First-principles data

Within r2SCAN+rVV10, Ag3SSe3Ta (space group R3m) is found to have a bulk modulus divided by modulus of rigidity of 2.46, a longitudinal sound velocity of 2.58 km/s, a shear wave velocity of 1.33 km/s, a Debye velocity of 1.48 km/s, a Debye characteristic temperature of 145 K and a κ_L,min of 0.31 W/(m·K).
the CaSi2/GaN(0001) interface was studied in DFT (r2SCAN), where its specific interface energy γ_i equals 1.25 J/m2.
Within DFT (r2SCAN), ZrPdAuGa (space group F-43m) is found to have an imaginary part of the interband dielectric function at 0.5 eV of 15, an imaginary part of the interband dielectric function at 0.75 eV of 25, an imaginary part of the interband dielectric function at 1 eV of 28, an imaginary part of the interband dielectric function at 1.25 eV of 23, an imaginary part of the interband dielectric function at 1.5 eV of 23 and an imaginary part of the interband dielectric function at 2 eV of 16.
Cl5In2V (space group Imm2) was studied in r2SCAN+U+rVV10, where its electron effective mass m* equals 15.00 m0.
CaZn2Ga4 (space group I4/mmm) was studied in rVV10, where its electronic DOS in a window of about ±0.2 eV centered on the Fermi energy equals 0.295 states/eV per atom.
Within DFT (r2SCAN), AgSr6Zn5 (space group Cmmm) is found to have an imaginary part of the interband dielectric function at 3 eV of 4.8 and an imaginary part of the interband dielectric function at 5 eV of 4.6.
NbAs(001) on top of triclinic HfZrO4(101) [baddeleyite (-101)] was studied in r2SCAN+rVV10, where its shortest distance across the interface equals 1.97 Å.
Al3BaCu2 (space group P6/mmm) was studied in DFT (r2SCAN), where its Ba 5d PDOS at E_F (states/eV/Ba atom) equals 0.42, its Cu 3d PDOS at E_F (states/eV/Cu atom) equals 0.079 and its Al 3p PDOS at E_F (states/eV/Al atom) equals 0.36.
Within DFT (r2SCAN), AlF6Rh (space group R-3) (300 K) is found to have a phononic part of the thermal conductivity for heat flow along the crystallographic a axis of 17 W/(m·K), a κ_lat (b axis) of 17 W/(m·K) and a c-axis lattice thermal conductivity of 25 W/(m·K).
C14H24CoN2O15P4 (space group C2/c) was studied in TASK, where its net spin moment equals 0.05 μB/atom.
Ge2PdY (space group R-3m) was studied in DFT (r2SCAN), where its Y 4d PDOS per atom integrated over occupied states equals 2.2, its barycentre of the filled part of the Y 4d band referenced to the Fermi energy equals -2.90 eV, its Pd 4d PDOS per atom integrated over occupied states equals 9.2, its barycentre of the filled part of the Pd 4d band referenced to the Fermi energy equals -4.08 eV, its Ge 4s PDOS per atom integrated over occupied states equals 1.4 and its barycentre of the filled part of the Ge 4s band referenced to the Fermi energy equals -9.16 eV.
Within the study of a defect (r2SCAN, against HSE06's band edges, with one trapped carrier's self-interaction removed), substitutional Na on the Rh site in O6RhSc3 (space group R-3) is found to have an energy of formation of the defect with the Fermi energy at the gap centre, in the growth limit that favours it of 0.45 eV and a defect formation energy at mid-gap on the lowest-energy site under the most favorable growth conditions of 0.45 eV.